[r²SCAN] Ni6SbS2 (space group I4mm): cell volume = 235.8 Å³, number of formula units Z = 2
[CHGNet 0.3.0 (machine-learned potential)] KAsF6 (space group R-3): cell volume (hexagonal axes, 24 atoms) = 419.8 Å³
[PET-OMat-S (machine-learned potential)] Ba3NbFe2S9 (space group P-3m1): unit cell volume = 334.8 Å³, number of formula units Z = 1, volume per atom = 22.32 Å³
[r²SCAN+rVV10] BiNb2O7 (space group Pc): unit cell volume = 1001 Å³, number of atoms in the cell = 80
[r²SCAN+rVV10] CuS (space group F-43m): unit-cell volume = 136.2 Å³, number of atoms in the cell = 8, volume per atom = 17.02 Å³
[r²SCAN] ZnY2Pd3 (space group P4/mmm): unit cell volume (6 atoms) = 113.8 Å³
[r²SCAN] Sc2Se (space group I4/mmm): cell volume = 232.7 Å³, number of atoms in the cell = 12
[HSEsol] TiNb5Sb2 (space group P-4m2): cell volume = 141.2 Å³, number of atoms in the cell = 8